Simulation summary

hexagonal Cs4KP2Rb (P-62m)
functional: hybrid DFT (HSE06)
computed energy gap: 0.6 eV

Bi2O2Se(101) covered by YPt3(100)
functional: r²SCAN+rVV10
minimum distance across the interface d_min: 2.49 Å

hafnon (HfO4Si), Ti_Hf–Al_Si center
functional: hybrid DFT (HSE06)
binding energy of the complex (isolated defects minus complex) for E_F at the VBM: 0.35 eV
binding energy of the complex (isolated defects minus complex) for E_F at midgap: 0.19 eV
binding energy of the complex (isolated defects minus complex) for E_F at the CBM: -0.75 eV
binding energy of the complex (isolated defects minus complex) for neutral pair from neutral constituents: 0.24 eV

monoclinic Ba5Co5FO13 (Cc)
functional: r²SCAN+U
number of 2p electrons per fluorine atom in filled states: 5.8
normalized first moment of the occupied F 2p projected density of states about the VBM: -2.99 eV

cubic Ni3Sb (Pm-3m)
functional: WC
electronic density of states near the Fermi level (within about 0.2 eV): 0.912 states/eV per atom
average band velocity magnitude at E_F: 2.664 10⁵ m/s

monoclinic FeI4Rb2 (P21)
functional: r²SCAN+U+rVV10
ΔE_f: -1.2 eV per atom

tetragonal Mg5S4Se (I4/mmm)
functional: DFT (r2SCAN)
B/G: 1.39
longitudinal sound velocity: 7.05 km/s
transverse sound velocity: 4.27 km/s
Debye sound velocity v_D: 4.72 km/s
Debye temperature: 534 K
minimum phonon thermal conductivity: 1.3 W m-1 K-1

MoSe2(0001) covered by hexagonal MoS2(0001)
functional: r²SCAN+rVV10 with HSE06 band edges
valence band step from the substrate to the film: -0.472 eV
conduction band step from the substrate to the film: -0.427 eV

Sc5PS5 (C2/m)
functional: DFT (r2SCAN)
C46: -0.6 GPa

tetragonal AlPd2SbTi2 (I-42d), C_Sb center, growth conditions giving the lowest defect formation energy
functional: r²SCAN with HSE06 band edges
defect formation energy at mid-gap: 6.33 eV

rhombohedral Bi2MgO6Sn (R3)
functional: r²SCANh
magnetic moment: 0.0 Bohr magnetons per atom

rhombohedral Ag2SbSn (R3m)
functional: HISS
computed energy gap: 0.0 eV

Mg3N2 (P63/mmc), -2.25% biaxial strain in the (0001) plane, other dimensions held
functional: DFT (r2SCAN)
lowest optical phonon frequency at Γ (imaginary shown as negative): 142.0 cm⁻¹

tetragonal AgBaMg2Zn (I4mm)
functional: DFT (r2SCAN)
shear elastic modulus: 13.2 GPa
Young modulus: 35.5 GPa
ν: 0.34
density: 4.54 g/cc
bulk modulus −V(∂P/∂V): 36.5 GPa
universal anisotropy index A^U: 0.55

Cd4ZnO5 (I4), electrons
functional: r²SCAN+SOC
remark: The undoped crystal's own electrons and holes change the coefficient by 10 μV/K or more up to 10¹⁸ per cm³ at 300 K, up to 10¹⁹ at 600 K and up to 10¹⁹ at 900 K, and the second set's often at heavier doping and lower temperature too. Those values hang on the gap, and on giving electrons and holes the same relaxation time. r2SCAN usually makes a gap too narrow. HSE06 gives these bands a gap of 1.05 eV
S (300 K, doping 1e+18 cm⁻³): -233 uV/K
S (300 K, doping 1e+19 cm⁻³): -94 uV/K
S (300 K, doping 1e+20 cm⁻³): -25 uV/K

cubic Ba7Sr (Fm-3m)
functional: DFT (r2SCAN)
bulk modulus B_0: 8 GPa